Computed values

Formula & Space group & Method & Result \\
\hline
Bi$_4$AgPd$_3$Sr$_2$ & P$\bar{4}$m2 & r2SCAN meta-GGA & cell volume V 261.7 Å³; number of atoms in the cell 10 \\
SnCu$_2$O$_4$ & P$\bar{1}$ & r²SCAN+U & unit cell volume (7 atoms) 83.02 Å³ \\
V$_5$B$_{10}$C$_2$ & Amm2 & r2SCAN meta-GGA & unit-cell volume (Z = 2) 268.9 Å³; volume per atom 7.910 Å³ \\
NiPdCo & P3m1 & EAM (force field) & unit cell volume 37.65 Å³; number of atoms in the cell 3 \\
cerium monosilicide & Pnma & vdW-DF-cx & unit cell volume (8 atoms) 181.3 Å³ \\
Co$_{21}$Ti$_2$B$_6$ & Fm$\bar{3}$m & DFT (PBE) & conventional cell volume (Z = 4) 1148 Å³ \\
barium calcium tungsten oxide & I4/m & MACE-MPA-0 (machine-learned potential) & volume of the conventional unit cell 309.7 Å³; number of atoms in the cell 20 \\
Sn$_2$SrSb$_2$As$_4$ & P3m1 & r2SCAN meta-GGA & unit cell volume 244.3 Å³; number of formula units Z 1 \\